Computed values

MS0 predicts that Cs<sub>2</sub>Sb<sub>2</sub>STe<sub>3</sub> (space group P1) has a volume of the unit cell (8 atoms) of 368.6 Å³ and a volume per atom of 46.08 Å³.
PET-MAD-S 1.6 (machine-learned potential) predicts that CsRbInBr<sub>5</sub> (space group Pmmm) has a cell volume V (Z = 1) of 318.9 Å³.
r2SCAN gives SrTiCu (space group I4/mmm) a unit-cell volume (Z = 48) of 4064 Å³.
r2SCAN+rVV10 gives Ga<sub>4</sub>AlAsN<sub>6</sub> (space group R3) a volume of the conventional unit cell (hexagonal axes, Z = 3) of 423.2 Å³.
r2SCAN+rVV10 gives claudetite II (arsenious oxide) (space group P2<sub>1</sub>/c) a unit cell volume (20 atoms) of 319.8 Å³.
PBEsol gives LiHgSeH (space group R-3m) a volume of the unit cell (hexagonal axes, Z = 6) of 430.3 Å³ and a volume per atom of 17.93 Å³.
PBEsol predicts that PaN<sub>2</sub> (space group Fddd) has a unit cell volume of 630.2 Å³, a number of formula units Z of 16 and a volume per atom of 13.13 Å³.
r2SCAN gives Ca<sub>3</sub>RuO<sub>5</sub> (space group P-1) a conventional cell volume (Z = 2) of 236.0 Å³.